Computed values

r2SCAN+rVV10 run on K2ZnS2 in Ibam, orthorhombic finished: E_above_hull = 0.0 meV per atom, E_coh = 3.21 eV atom⁻¹, D_calc = 2.69 g/cc
r2SCAN+rVV10 run on KGdHgS3 in Cmcm, orthorhombic finished: E_above_hull = 58 meV per atom, E_coh = 3.99 eV atom⁻¹, D_calc = 5.30 g/cc, formation energy with SOC = -1.472 eV atom⁻¹
r2SCAN run on Na3Rh2NpS6 in C2/m, monoclinic finished: E_above_hull = 48 meV per atom, E_coh = 4.25 eV atom⁻¹, D_calc = 5.07 g/cc, formation energy with SOC = -1.223 eV atom⁻¹
r2SCAN run on LiAmW2O8 in P2/c, monoclinic finished: E_above_hull = 10 meV per atom, E_coh = 6.15 eV atom⁻¹, D_calc = 8.05 g/cc, formation energy with SOC = -2.600 eV atom⁻¹
r2SCAN run on YbCmS3 in Cmcm (remark: Two compounds that might be among its lowest competing phases, Yb11Cm4S22 (structure by analogy, space group C2/m, with 37 atoms in its primitive cell) and Yb3CmS6 (structure by analogy, space group P2_1/m, with 20 atoms in its primitive cell), went uncalculated, so the energy above the hull may be too low) finished: E_above_hull = 28 meV per atom
r2SCAN run on HfSnSi2O7 in C2, monoclinic finished: E_above_hull = 97 meV per atom, E_coh = 6.40 eV atom⁻¹, D_calc = 5.55 g/cc, formation energy with SOC = -2.860 eV atom⁻¹
r2SCAN+rVV10 run on CaSnCl4 in C2/m, monoclinic finished: E_above_hull = 62 meV per atom, E_coh = 3.77 eV atom⁻¹, D_calc = 2.91 g/cc, formation energy with SOC = -1.945 eV atom⁻¹
r2SCAN run on YCu5S4 in Immm, orthorhombic finished: E_above_hull = 95 meV per atom, E_coh = 4.22 eV atom⁻¹, D_calc = 5.41 g/cc
r2SCAN+rVV10 run on C17H12Cl2N2O2Pb in P-1, triclinic finished: E_above_hull = 235 meV per atom, E_coh = 5.18 eV atom⁻¹, D_calc = 2.23 g/cc, formation energy with SOC = -0.171 eV atom⁻¹
r2SCAN+U run on PbFeNpO6 in P-31c finished: E_above_hull = 126 meV per atom, D_calc = 7.41 g/cc
r2SCAN+rVV10 run on Ce2SnAt2 in R-3m (remark: One compound that might be among its lowest competing phases, Ce11Sn10 (structure by analogy, space group I4/mmm, with 42 atoms in its primitive cell), went uncalculated, so the energy above the hull may be too low) finished: E_above_hull = 0.0 meV per atom
r2SCAN+U run on NaCaCeBr6 in P-31c, trigonal finished: E_above_hull = 19 meV per atom, D_calc = 3.66 g/cc
r2SCAN+rVV10 run on RbInSnBr6 in P312, trigonal finished: E_above_hull = 53 meV per atom, E_coh = 2.90 eV atom⁻¹, D_calc = 3.95 g/cc, formation energy with SOC = -1.137 eV atom⁻¹
r2SCAN run on Li2EuHfF8 in I-4, tetragonal finished: E_above_hull = 2 meV per atom, E_coh = 5.37 eV atom⁻¹, D_calc = 5.66 g/cc, formation energy with SOC = -3.806 eV atom⁻¹
r2SCAN+rVV10 run on Tl5TaS4Cl2 in Amm2, orthorhombic finished: E_above_hull = 49 meV per atom, E_coh = 3.80 eV atom⁻¹, D_calc = 6.32 g/cc, formation energy with SOC = -0.814 eV atom⁻¹
r2SCAN run on BeSO4 in I-4, tetragonal finished: E_above_hull = 0.0 meV per atom, E_coh = 5.00 eV atom⁻¹, D_calc = 2.50 g/cc; vs measured: density = 2.443 g/cm³ (tetragonal, 298 K)
r2SCAN+rVV10 run on C10H7BF2 in P21/c, monoclinic finished: E_above_hull = 125 meV per atom, E_coh = 5.47 eV atom⁻¹, D_calc = 1.51 g/cc
r2SCAN+rVV10 run on Rb2TaCl4F2 in C2/m finished: E_above_hull = 14 meV per atom, E_coh = 4.35 eV atom⁻¹, D_calc = 3.89 g/cc, formation energy with SOC = -2.459 eV atom⁻¹
r2SCAN+U run on KCrP4O12 in C2/m, monoclinic finished: E_above_hull = 0.0 meV per atom, D_calc = 2.57 g/cc
r2SCAN+rVV10 run on KSnBrF2 in P21/m finished: E_above_hull = 19 meV per atom, E_coh = 3.79 eV atom⁻¹, D_calc = 3.89 g/cc, formation energy with SOC = -2.255 eV atom⁻¹
r2SCAN run on TlYTe2O8 in C2/c, monoclinic finished: E_above_hull = 3 meV per atom, E_coh = 4.46 eV atom⁻¹, D_calc = 7.02 g/cc, formation energy with SOC = -1.644 eV atom⁻¹
r2SCAN run on Sr2CoN2 in C2/m finished: E_above_hull = 50 meV per atom, E_coh = 4.21 eV atom⁻¹, D_calc = 4.90 g/cc
r2SCAN run on TlCdZrF7 in Cmcm, orthorhombic finished: E_above_hull = 2 meV per atom, E_coh = 4.69 eV atom⁻¹, D_calc = 5.58 g/cc, formation energy with SOC = -3.171 eV atom⁻¹
r2SCAN+rVV10 run on ZnGa2Cl6 in C2/c finished: E_above_hull = 36 meV per atom, E_coh = 3.01 eV atom⁻¹, D_calc = 2.96 g/cc
r2SCAN run on CaBiSc2O6 in R3, rhombohedral finished: E_above_hull = 76 meV per atom, E_coh = 5.82 eV atom⁻¹, D_calc = 5.51 g/cc, formation energy with SOC = -2.825 eV atom⁻¹
r2SCAN+rVV10 run on C17H10Br2O4S in P-1, triclinic finished: E_above_hull = 307 meV per atom, E_coh = 5.19 eV atom⁻¹, D_calc = 1.99 g/cc
r2SCAN+U run on CoTiF6 in R-3, rhombohedral finished: E_above_hull = 0.0 meV per atom, D_calc = 3.50 g/cc
r2SCAN+rVV10 run on C10H14O2 in Cc, monoclinic finished: E_above_hull = 145 meV per atom, E_coh = 4.67 eV atom⁻¹, D_calc = 1.31 g/cc
r2SCAN run on orthorhombic NdP5O14 (remark: 4f levels left out) finished: E_above_hull = 0.0 meV per atom, D_calc = 3.32 g/cc; vs measured: NdP5O14 (monoclinic I, P21/c): density = 3.5 g/cm³
r2SCAN+U run on MoO(PO4) in Pnma, orthorhombic finished: E_above_hull = 8 meV per atom, D_calc = 3.83 g/cc; vs measured: MoO(PO4) (P4/n): density = 4.06 g/cm³ (single crystal, directly measured density)
r2SCAN run on TlInF4 in C2/c, monoclinic finished: E_above_hull = 0.0 meV per atom, E_coh = 3.89 eV atom⁻¹, D_calc = 6.51 g/cc, formation energy with SOC = -2.521 eV atom⁻¹
r2SCAN run on spurrite Ca5Si2O8(CO3) finished: E_above_hull = 0.0 meV per atom, E_coh = 6.18 eV atom⁻¹, D_calc = 3.05 g/cc; vs measured: density = 3.01 g/cm³ (spurrite)